Simulation summary

GaCu₄Te₅ (R3m) / r2SCAN+rVV10 / states at the Fermi level per eV per atom of its element (Cu 3d) 0.37 / states at the Fermi level per eV per atom of its element (Ga 4s) 0.043 / states at the Fermi level per eV per atom of its element (Ga 4p) 0.060 / states at the Fermi level per eV per atom of its element (Te 5s) 0.015 / states at the Fermi level per eV per atom of its element (Te 5p) 0.73